Computed values

Within r²SCAN, intermetallic La6ScIn5 (space group P2/m) is found to have a volume per atom of 30.6 Å³ per atom.
HoCuGe (space group P63mc) was studied in r²SCAN, where its volume per atom equals 18.4 Å³ per atom.
A Ta substitutional on Fe (TaFe) in α-BiFeO3 (1/6 substitution) was studied in GGA-PBEsol (remark: doubtful: the cell isn't fully relaxed), where its total spin moment ms of the cell equals 4.253 Bohr magnetons and its largest local spin magnetic moment μ_spin equals 3.508 Bohr magnetons.
Within r²SCAN, ordered Si0.5Sn0.25Ge0.25 (space group Fmm2) is found to have a Γ-point frequency of the computational cell's topmost phonon branch of 456.6 cm-1.
Within r²SCAN, MnP-type GeNi (at 300 kelvin) (remark: metallic, and in good metals electrons carry most of the heat; the lattice part leaves out scattering by electrons, so may be too high) is found to have an electronic thermal conductivity from the Wiedemann–Franz law at room temperature of 67 W/(m K), a κ_lat (a axis) of 8.4 W/(m K), a κph ∥ b of 6.3 W/(m K) and a LTC along the c-axis of 6.5 W/(m K).
C16H14N2O4Zn (space group P-1) was studied in r²SCAN+rVV10, where its shear modulus μ equals 5.2 GPa, its elastic modulus equals 14.5 GPa, its Poisson ratio equals 0.40, its crystallographic density Dx equals 1.60 g/cm³, its bulk modulus B equals 20.7 GPa and its universal anisotropy index (5G_V/GR + KV/KR − 6) equals 3.3.
A nanosheet of ordered W0.5Mo0.5O3 (+1.6% equibiaxial in-plane strain) was studied in TASK, where its electron effective mass m* equals 0.70 m₀.
Within r²SCAN, RbPtNp2S4 (rubidium platinum neptunium sulfide) (space group Cmcm) is found to have a principal component of the electric field gradient at the rubidium site of -1.94 ×10²¹ V/m², a rubidium electric field gradient (EFG) asymmetry parameter of 0.11, a magnitude of the Rb quadrupole coupling constant of 6.27 MHz and a highest nuclear quadrupole resonance frequency of rubidium of 3.14 MHz.